Computed values

When orthorhombic TlBa2BiS5 in Cmc21 is calculated with r2SCAN+rVV10 shifted to the HSE06 gap, the refractive index at 589 nm for light polarized along a is 3.16, the nb(589 nm) is 2.78 and the index of refraction along c at a wavelength of 589 nm is 3.12.

When orthorhombic GaMo3S6 in Imm2 is calculated with r2SCAN shifted to the HSE06 gap, the refractive index at 589 nm for light polarized along a is 3.97, the nb(589 nm) is 4.06 and the index of refraction along c at a wavelength of 589 nm is 3.94.

When hexagonal WMo3Se2S6 in P-6m2 is calculated with r2SCAN+rVV10 shifted to the HSE06 gap, the refractive index at 589 nm (E ⊥ c) is 4.69 and the index of refraction along c at a wavelength of 589 nm is 3.26.

We ran r2SCAN shifted to the HSE06 gap on rhombohedral Rb2CeZn3F12 in R-3m and found that its refractive index at 589 nm (E ⊥ c) is 1.57 and its index of refraction along c at a wavelength of 589 nm is 1.54.